We ran r2SCAN + spin-orbit coupling on valence-band holes in PdGeSeS2 (space group #12) (remark: The undoped crystal's own electrons and holes change the coefficient by 10 μV/K or more up to 10¹⁸ per cm³ at 900 K, and the second set's often at heavier doping and lower temperature too. Those values hang on the gap, and on giving electrons and holes the same relaxation time. r2SCAN usually makes a gap too narrow) and found that its Seebeck coefficient at 900 K (doping 1e+18 per cm³) is 680 μV/K, its Seebeck coefficient at 900 K (doping 1e+19 per cm³) is 510 μV/K, its Seebeck coefficient at 900 K (doping 1e+20 per cm³) is 317 μV/K and its Seebeck coefficient at 900 K (doping 1e+21 per cm³) is 155 μV/K.